First-principles data

Sr2Cu2Zn [Immm] | r²SCAN | unit cell volume (Z = 2): 247.5 Å³
YInSn [P3m1] | PBEsol | unit cell volume (3 atoms): 78.03 Å³
half-Heusler TiPtGe [F-43m] | PET-OMAD-S+D3(BJ) (machine-learned potential) | unit cell volume (12 atoms): 200.9 Å³
Ga3Al2Sb5 [Imm2] | PBEsol | unit cell volume: 577.5 Å³ | number of atoms in the cell: 20
SrSnS3 [Pnma] | MACE-MPA-0 (machine-learned potential) | unit cell volume: 468.0 Å³ | number of formula units Z: 4
MgGa [P-6m2] | TPSS | unit cell volume (2 atoms): 39.21 Å³ | volume per atom: 19.61 Å³
PdFeTe2Se2 [P2/m] | LDA | unit cell volume (6 atoms): 125.4 Å³ | volume per atom: 20.91 Å³
WMo2Pt [Amm2] | BEEF-vdW | unit cell volume (16 atoms): 252.6 Å³ | volume per atom: 15.79 Å³
Mg2VBr6 [P-31m] | r2SCAN+U+rVV10 | unit cell volume: 235.9 Å³ | number of atoms in the cell: 9
hexagonal antiperovskite Ba3NBi | PET-MAD-S 1.6 (machine-learned potential) | unit cell volume: 343.7 Å³ | number of atoms in the cell: 10 | volume per atom: 34.37 Å³
LiAlO2 [P3m1] | PBE | unit cell volume: 41.10 Å³ | number of formula units Z: 1 | volume per atom: 10.27 Å³
Cr3Se2S2 [C2/m] | r²SCAN | unit cell volume (14 atoms): 258.3 Å³ | volume per atom: 18.45 Å³
Mg9In2Sn [P4/mmm] | r²SCAN | unit cell volume (12 atoms): 266.8 Å³
Ni5Cu7 [Cmmm] | EAM (force field) | unit cell volume: 274.4 Å³ | number of formula units Z: 2
Ba(SCN)Cl·H2O [Pnma] | r2SCAN+rVV10 | unit cell volume: 550.7 Å³ | number of atoms in the cell: 32
Ag4PtCu3 [C2/m] | BEEF-vdW | unit cell volume (Z = 2): 255.9 Å³
cuprostibite (Cu2Sb) | PBE (remark: doubtful) | unit cell volume (6 atoms): 99.57 Å³
ZnIr2Ga [Fm-3m] | rev-vdW-DF2 | unit cell volume: 222.7 Å³ | number of formula units Z: 4
ScAlTa2O8 [Cmmm] | r²SCAN | unit cell volume: 265.6 Å³ | number of formula units Z: 2 | volume per atom: 11.07 Å³
Cu4AlVO8 [P2/m] | RPBE | unit cell volume: 148.3 Å³ | number of atoms in the cell: 14
Ra2ZrTiO6 [Pmm2] | r2SCANh | unit cell volume: 144.3 Å³ | number of formula units Z: 1 | volume per atom: 14.43 Å³
Hf6MoN7 [R-3] | r²SCAN | unit cell volume (hexagonal axes, Z = 3): 479.2 Å³
In4AsN2Sb [Pmm2] | PET-MAD-S 1.6 (machine-learned potential) | unit cell volume: 179.9 Å³ | number of formula units Z: 1
Ta3VO10 [P-4] | PET-MAD-S 1.6 (machine-learned potential) | unit cell volume: 186.6 Å³ | number of atoms in the cell: 14
BiSnSe3 [P21/m] | r2SCAN+rVV10 | unit cell volume (10 atoms): 277.4 Å³
TaPd [P4/nmm] | r²SCAN | unit cell volume: 65.55 Å³ | number of formula units Z: 2
PbSnO3 [R3m] | PBEsol (remark: doubtful: two programs disagree under PBEsol) | unit cell volume (hexagonal axes): 207.2 Å³ | number of atoms in the cell: 15 | volume per atom: 13.81 Å³
Sc2RuHg [P4/mmm] | r²SCAN | unit cell volume: 75.44 Å³ | number of atoms in the cell: 4
hcp Zn | vdW-DF2 | unit cell volume (2 atoms): 31.44 Å³ | volume per atom: 15.72 Å³
B1 AlN | PBEsol | unit cell volume (8 atoms): 66.17 Å³
Sr2Pb4Te3Se3 [C2/m] | PBEsol | unit cell volume: 761.9 Å³ | number of atoms in the cell: 24 | volume per atom: 31.75 Å³
Ta2NbPd [P4/mmm] | r²SCAN | unit cell volume: 68.84 Å³ | number of atoms in the cell: 4 | volume per atom: 17.21 Å³